Computed values

formula, symmetry, method, remark, result
rhombohedral Y-Mg-Au-In compound YMg2Au4In, R-3m, r2SCAN, -, ΔE_hull 85 meV/atom; cohesive energy 3.56 eV atom⁻¹; density of states at the Fermi energy 0.35 per eV per atom; band-structure Sommerfeld coefficient γ_band 6.56 mJ/(mol K²); volumetric mass density 10.77 g/cc; formation energy E_f calculated with spin–orbit coupling (SOC) -0.616 eV atom⁻¹
rhombohedral Co-Cu compound Co4Cu, R-3m, PBEsol+DMFT, -, coefficient of the T-linear term in the electronic heat capacity 52.60 mJ/(mol K²)
monoclinic La-In-Sn compound La3InSn3, C2/m, r2SCAN, -, ΔE_hull 51 meV/atom; cohesive energy 4.24 eV atom⁻¹; density of states at the Fermi energy 0.72 per eV per atom; band-structure Sommerfeld coefficient γ_band 11.83 mJ/(mol K²); volumetric mass density 6.84 g/cc; formation energy E_f calculated with spin–orbit coupling (SOC) -0.819 eV atom⁻¹
rhombohedral La-Au-In compound LaAu4In3, R-3m, r2SCAN, -, ΔE_hull 63 meV/atom; cohesive energy 3.60 eV atom⁻¹; density of states at the Fermi energy 0.41 per eV per atom; band-structure Sommerfeld coefficient γ_band 7.68 mJ/(mol K²); volumetric mass density 11.75 g/cc; formation energy E_f calculated with spin–orbit coupling (SOC) -0.494 eV atom⁻¹
amorphous 60In2O3–40HfO2 (mol%), -, r2SCAN+rVV10, a learned potential made the glass, vibrational entropy at 300 K 2.68 k_B per atom; zero-point energy 61.2 meV/atom
ScCrRu2C, P4/mmm, r2SCAN, -, ΔE_hull 26 meV/atom; cohesive energy 5.82 eV atom⁻¹; density of states at the Fermi energy 0.19 per eV per atom; band-structure Sommerfeld coefficient γ_band 2.20 mJ/(mol K²); volumetric mass density 7.74 g/cc
Hf2PdSi2, P4/mbm, r2SCAN, -, ΔE_hull 53 meV/atom; cohesive energy 6.11 eV atom⁻¹; density of states at the Fermi energy 0.35 per eV per atom; band-structure Sommerfeld coefficient γ_band 4.10 mJ/(mol K²); volumetric mass density 10.51 g/cc; formation energy E_f calculated with spin–orbit coupling (SOC) -0.876 eV atom⁻¹
orthorhombic scandium molybdenum germanide ScMoGe, Pnma, r2SCAN, -, ΔE_hull 0.0 meV/atom; cohesive energy 5.12 eV atom⁻¹; density of states at the Fermi energy 0.45 per eV per atom; band-structure Sommerfeld coefficient γ_band 3.18 mJ/(mol K²); volumetric mass density 6.77 g/cc
Ba2AgIn4Ga3, P-4m2, r2SCAN, -, ΔE_hull 28 meV/atom; cohesive energy 2.97 eV atom⁻¹; density of states at the Fermi energy 0.30 per eV per atom; band-structure Sommerfeld coefficient γ_band 7.1 mJ/(mol K²); volumetric mass density 6.62 g/cc
orthorhombic Y-Mg-Sn compound YMgSn, Pnma, r2SCAN, -, ΔE_hull 41 meV/atom; cohesive energy 3.67 eV atom⁻¹; density of states at the Fermi energy 0.46 per eV per atom; band-structure Sommerfeld coefficient γ_band 3.27 mJ/(mol K²); volumetric mass density 5.06 g/cc; formation energy E_f calculated with spin–orbit coupling (SOC) -0.638 eV atom⁻¹
trigonal lead aluminum iridium oxide PbAlIrO6, P-31c, r2SCAN, -, ΔE_hull 56 meV/atom; cohesive energy 4.94 eV atom⁻¹; density of states at the Fermi energy 0.08 per eV per atom; band-structure Sommerfeld coefficient γ_band 1.80 mJ/(mol K²); volumetric mass density 8.49 g/cc; formation energy E_f calculated with spin–orbit coupling (SOC) -1.521 eV atom⁻¹
tetragonal Ba-Au-In-Al compound BaAuInAl2, I4mm, r2SCAN, -, ΔE_hull 41 meV/atom; cohesive energy 3.55 eV atom⁻¹; density of states at the Fermi energy 0.38 per eV per atom; band-structure Sommerfeld coefficient γ_band 4.50 mJ/(mol K²); volumetric mass density 6.82 g/cc; formation energy E_f calculated with spin–orbit coupling (SOC) -0.561 eV atom⁻¹